{"compound": "GdCrIrO6", "space_group": "P-31c", "method": "r²SCAN+U shifted to the HSE06 gap", "refractive index n (λ → ∞)": 2.96, "electronic dielectric constant": 8.78, "refractive index at 589 nm": 1.85, "double refraction at long wavelengths": 0.163, "optical anisotropy Δn (589 nm)": 0.221, "direct-transition absorption onset at α = 1 × 10⁴ cm⁻¹ [eV]": 1.30}
{"compound": "P4O3S6", "space_group": "P2_1/m, No. 11", "method": "r²SCAN+rVV10 shifted to the HSE06 gap", "refractive index n (λ → ∞)": 2.08, "electronic dielectric constant": 4.35, "refractive index at 589 nm": 2.16, "double refraction at long wavelengths": 0.088, "optical anisotropy Δn (589 nm)": 0.097, "Abbe number (νd)": 20}
{"compound": "Sr3SbBr3", "space_group": "Pm-3m, No. 221", "method": "r²SCAN+rVV10 shifted to the HSE06 gap", "refractive index n (λ → ∞)": 2.10, "electronic dielectric constant": 4.40, "refractive index at 589 nm": 2.37, "direct-transition absorption onset at α = 1 × 10⁴ cm⁻¹ [eV]": 2.24, "theoretical E_onset − Eg [eV]": 0.00, "direct-transition absorption onset at α = 10 × 10⁴ cm⁻¹ [eV]": 2.67}
{"compound": "UTiBr6", "space_group": "C2/m", "method": "r²SCAN+U+rVV10 shifted to the HSE06 gap", "refractive index n (λ → ∞)": 2.39, "electronic dielectric constant": 5.70, "double refraction at long wavelengths": 1.004, "optical anisotropy Δn (589 nm)": 2.152, "direct-transition absorption onset at α = 1 × 10⁴ cm⁻¹ [eV]": 1.25}
{"compound": "Sr4Mn3O10", "space_group": "I4/mmm, No. 139", "method": "r²SCAN+U shifted to the HSE06 gap", "refractive index n (λ → ∞)": 2.42, "electronic dielectric constant": 5.87, "refractive index at 589 nm": 2.70, "double refraction at long wavelengths": 0.011, "optical anisotropy Δn (589 nm)": 0.110, "direct-transition absorption onset at α = 1 × 10⁴ cm⁻¹ [eV]": 2.37}
{"compound": "La3WO6(BO3)", "space_group": "P6_3, No. 173", "method": "r²SCAN shifted to the HSE06 gap", "refractive index n (λ → ∞)": 2.02, "electronic dielectric constant": 4.09, "refractive index at 589 nm": 2.06, "double refraction at long wavelengths": 0.038, "optical anisotropy Δn (589 nm)": 0.044, "Abbe number (νd)": 34}
{"compound": "Ba2AlV2F11", "space_group": "P3_2, No. 145", "method": "r²SCAN+U shifted to the HSE06 gap", "refractive index n (λ → ∞)": 1.53, "electronic dielectric constant": 2.34, "refractive index at 589 nm": 1.54, "double refraction at long wavelengths": 0.003, "optical anisotropy Δn (589 nm)": 0.002, "Abbe number (νd)": 74}
{"compound": "ziesite (Cu2V2O7)", "method": "r²SCAN shifted to the HSE06 gap", "refractive index n (λ → ∞)": 2.09, "electronic dielectric constant": 4.36, "refractive index at 589 nm": 2.17, "double refraction at long wavelengths": 0.242, "optical anisotropy Δn (589 nm)": 0.282, "Abbe number (νd)": 18, "experimental value": "refractive index = 2.055 (β, at 589 nm)"}